First-principles data

| Formula | Symmetry | Method | Reflectance (450 nm) [%] | Reflectance (550 nm) [%] | Reflectance (633 nm) [%] | Reflectance (650 nm) [%] |
|---|---|---|---|---|---|---|
| Sr2MgSbO6 | Fm-3m | r2SCAN | 5 | 3 | 1 | 1 |